Calculated properties

Calculations on La2Ag4InSn3 [P-4m2] with r2SCAN yield a n(La 5d) per atom summed over filled states of 2.1, a centre of gravity of the occupied La 5d states with respect to the Fermi energy of -2.02 eV, a n(La 4f) per atom summed over filled states of 0.1, a centre of gravity of the occupied La 4f states with respect to the Fermi energy of -1.37 eV, a n(Ag 4d) per atom summed over filled states of 9.7 and a centre of gravity of the occupied Ag 4d states with respect to the Fermi energy of -5.25 eV.

Calculations on Y6O [Pnma, no. 62] with r2SCAN yield an average Bader volume of Y of 30.0 Å3 and an average Bader volume of O of 13.7 Å3.